DFT results

With DFT (PBEsol), we obtain for TiRh2In (Fm-3m) a cell volume V (Z = 4) of 244.5 Å³ and a volume per atom of 15.28 Å³.
With HSE06 hybrid DFT, we obtain for RuNi3Cu4 (Cmm2, no. 35) (remark: doubtful) a cell volume V of 194.8 Å³ and a number of atoms in the cell of 16.
With vdW-DF2, we obtain for NiSiP2 (C2) a cell volume V of 145.7 Å³, a number of formula units Z of 2 and a volume per atom of 18.22 Å³.
Calculations on Hf3ZrO8 (I-42m, no. 121) with DFT (PBE) yield a cell volume V (24 atoms) of 273.3 Å³ and a volume per atom of 11.39 Å³.
With r2SCAN meta-GGA, we obtain for CuAlGeS4 (I-4) a cell volume V (Z = 2) of 285.7 Å³.
Calculations on HfZr2TiN4 (Pmm2, no. 25) with DFT-LDA yield a cell volume V (8 atoms) of 87.31 Å³ and a volume per atom of 10.91 Å³.
With r2SCAN meta-GGA, we obtain for K2CdPdF6 (Fm-3m, no. 225) a cell volume V (Z = 4) of 652.4 Å³ and a volume per atom of 16.31 Å³.
Calculations on BaCa2O3 (Immm, no. 71) with r2SCAN meta-GGA yield a cell volume V (12 atoms) of 204.1 Å³.
With r2SCAN meta-GGA, we obtain for La3BiO7 (Cmcm, no. 63) a cell volume V (44 atoms) of 703.6 Å³.
Calculations on V(PO4)Cl (C2/c) with r²SCAN+U yield a cell volume V (Z = 4) of 384.2 Å³.
Calculations on SiSn (R3m) with DFT (PBEsol) yield a cell volume V (hexagonal axes) of 1130 Å³ and a number of formula units Z of 21.
With MS-B86bl, we obtain for SnSiAs2 (I-42d, no. 122) a cell volume V of 384.9 Å³, a number of formula units Z of 4 and a volume per atom of 24.06 Å³.
With DFT (PBEsol), we obtain for ZnAuAg3 (P1, no. 1) a cell volume V (Z = 3) of 242.9 Å³ and a volume per atom of 16.20 Å³.
Calculations on ScHfTaO6 (P42nm, no. 102) with DFT (PBEsol) yield a cell volume V of 215.9 Å³ and a number of atoms in the cell of 18.
With PET-MAD-S 1.6 (machine-learned potential), we obtain for Cs2MgCl4 (I4/mmm, no. 139) a cell volume V (Z = 2) of 439.7 Å³ and a volume per atom of 31.41 Å³.
With r²SCANh, we obtain for NaCl-type calcium telluride a cell volume V of 259.9 Å³ and a number of atoms in the cell of 8.
Calculations on Li4ZnSi2 (R-3m, no. 166) with r²SCAN+rVV10 yield a cell volume V (hexagonal axes) of 664.9 Å³ and a number of formula units Z of 6.
Calculations on CaIn2Se4 (I-42m, no. 121) with MACE-MPA-0 (machine-learned potential) yield a cell volume V (14 atoms) of 460.4 Å³.
With rVV10, we obtain for ScB3N4 (Imm2, no. 44) a cell volume V of 160.2 Å³ and a number of atoms in the cell of 16.
With PW91, we obtain for IrRu (P4/mmm, no. 123) a cell volume V (Z = 1) of 28.25 Å³.
Calculations on La2WN3 (Immm, no. 71) with r2SCAN meta-GGA yield a cell volume V of 190.7 Å³ and a number of atoms in the cell of 12.
Calculations on LaRhAsF (P4/nmm) with DFT (PBEsol) yield a cell volume V of 138.2 Å³ and a number of atoms in the cell of 8.
With HSE06+D3, we obtain for (H3O)Fe2O(AsF5)(AsF6)3F2 (C2/m, no. 12) a cell volume V (144 atoms) of 2059 Å³.
With r²SCAN+U, we obtain for KUO2(CO3) (P63/mmc, no. 194) a cell volume V of 231.4 Å³ and a number of atoms in the cell of 16.
With HSE06+D3(BJ), we obtain for HfNAt (Pmmn, no. 59) a cell volume V (6 atoms) of 140.9 Å³.
Calculations on LiRuCl6 (P-1, no. 2) with DFT (PBEsol) yield a cell volume V of 168.8 Å³, a number of formula units Z of 1 and a volume per atom of 21.10 Å³.
Calculations on Mg2Zn3S2SeTe2 (Cm) with DFT (PBEsol) yield a cell volume V of 491.6 Å³ and a number of atoms in the cell of 20.
Calculations on Ca3ZnGa3Ge2 (P-62m, no. 189) with r2SCAN meta-GGA yield a cell volume V of 186.8 Å³, a number of atoms in the cell of 9 and a volume per atom of 20.76 Å³.
Calculations on rocksalt potassium iodide with r2SCAN meta-GGA yield a cell volume V (8 atoms) of 353.8 Å³.
Calculations on TaW5Mo6 (Immm) with r2SCAN meta-GGA yield a cell volume V of 381.8 Å³ and a number of formula units Z of 2.
Calculations on calcia with DFT (PBE) yield a cell volume V (Z = 4) of 113.4 Å³.
With HSE03, we obtain for scandium tantalate (C2/c, no. 15) a cell volume V of 264.3 Å³ and a number of atoms in the cell of 24.